Calculated properties

1. In5Sn2Bi4 in P2/m, neutral Bi-on-In antisite (site 2 of 3), 33-atom cell, from the pure elements: PET-OMAD-S (machine-learned potential) formation energy 0.10 eV